Computed values

crystal  symmetry  theory  result
monoclinic Ce2 N6 V1 W1  P2$_1$/c  DFT-r2SCAN  electronic DOS at the Fermi energy 0.34 per eV per atom
orthorhombic Au3 Ba2 P1  Pmm2  DFT-r2SCAN  ⟨V$_{Bader}$⟩(Ba) 26.3 Å^3; ⟨V$_{Bader}$⟩(Au) 28.7 Å^3; ⟨V$_{Bader}$⟩(P) 24.9 Å^3
tetragonal Cs2 I1 N3  P4/mbm  HSE06+BSE  binding energy E$_b$ of the lowest-energy direct exciton 2.525 eV; real part of the complex refractive index at 589 nm with excitonic effects 1.844
CuNbF6  Fm-3m  DFT-r2SCAN  convex hull distance ΔE$_{hull}$ 46 meV per atom; cohesive energy 4.75 eV/atom; ρ$_{calc}$ 3.34 g/cm³